crystal	symmetry	method	result
Ba₂CaWO₆ (barium calcium tungsten oxide)	I4/m, tetragonal	DFT-PBEsol	conventional cell volume (Z = 2) 293.2 Å³
CaPtZn2	Cmcm	DFT-r2SCAN	cell volume V (Z = 4) 301.3 Å³
LaMg₂Pd	Cmcm, orthorhombic	DFT-r2SCAN	cell volume V (16 atoms) 380.6 Å³; volume per atom 23.79 Å³
TiHf2O6	P-31m	DFT-r2SCAN	conventional cell volume 103.7 Å³; number of atoms in the cell 9
BiMnO₄Pb	Pbam, orthorhombic	DFT-r2SCAN	conventional cell volume (28 atoms) 454.4 Å³
Au₂Zn₃	P-3m1, trigonal	r²SCAN+SOC	unit cell volume 85.28 Å³; number of formula units Z 1
CdMgSSe	P3m1, trigonal	DFT-PBEsol	cell volume V 101.6 Å³; number of formula units Z 1; volume per atom 25.40 Å³
In₅ZnZr₂	Pbam, orthorhombic	DFT-r2SCAN	volume of the conventional unit cell (16 atoms) 338.6 Å³; volume per atom 21.16 Å³
Au₂GaInZn	P3m1, trigonal	DFT-r2SCAN	conventional cell volume 100.3 Å³; number of atoms in the cell 5
HfPtS₂Se₂	P2/m, monoclinic	PBE+D3(BJ)	unit cell volume 128.4 Å³; number of formula units Z 1; volume per atom 21.40 Å³
ThWB4	Cmmm	r²SCAN+rVV10	unit cell volume 271.4 Å³; number of formula units Z 4; volume per atom 11.31 Å³
Y3Ni4Zn2	Amm2	DFT-r2SCAN	unit cell volume 307.6 Å³; number of formula units Z 2; volume per atom 17.09 Å³